DFT results

YNiGe (P4/nmm) by GGA-PBEsol (remark: doubtful) => unscreened plasma frequency along c 2.825 eV